DFT results

Formula & Symmetry & Case & Method & Work function [eV] \\
\hline
Hf2 Zn3(001) surface & No. 63 & thickness t = 6.3 Å & HISS & 4.36 \\
Bi2 Pd4 Sb2 Zr3(101) surface & No. 121 & outermost layer half a layer of Bi, subsurface Pd & DFT-r2SCAN & 4.11 \\
C3 Hf1 Zr2(10-10) surface & No. 164 & thickness t = 8.5 Å & DFT-HSE06 & 3.59 \\
Re1 S2 Se2 W1 & No. 8 & two-dimensional crystal, 2L & MS-B86bl & 3.95 \\